When AgCu2Sn (No. 119) is calculated with r2SCAN, the resistivity times mean free path, ρλ (in the basal plane) is 10.36 10⁻¹⁶ Ω m² and the resistivity times mean free path, ρλ (along c) is 11.26 10⁻¹⁶ Ω m².
We ran r2SCAN on NbSiC2 (No. 160) and found that its resistivity times mean free path, ρλ (in the basal plane) is 15.35 10⁻¹⁶ Ω m² and its resistivity times mean free path, ρλ (along c) is 13.08 10⁻¹⁶ Ω m².
We ran PBEsol on HfTaNbC3 (No. 107) and found that its resistivity times mean free path, ρλ (in the basal plane) is 9.589 10⁻¹⁶ Ω m², its resistivity times mean free path, ρλ (along c) is 8.610 10⁻¹⁶ Ω m², its Poisson's ratio (Hill average) is 0.211, its longitudinal speed of sound in a polycrystal is 7.063 km/s, its transverse speed of sound in a polycrystal is 4.276 km/s and its elastic Debye temperature is 626.2 K.
When BaSrCuGe (No. 160) is calculated with r2SCAN, the resistivity times mean free path, ρλ (in the basal plane) is 22.01 10⁻¹⁶ Ω m² and the resistivity times mean free path, ρλ (along c) is 97.97 10⁻¹⁶ Ω m².
We ran r2SCAN on ZrZn2Ga (No. 139) and found that its resistivity times mean free path, ρλ (in the basal plane) is 11.31 10⁻¹⁶ Ω m² and its resistivity times mean free path, ρλ (along c) is 8.108 10⁻¹⁶ Ω m².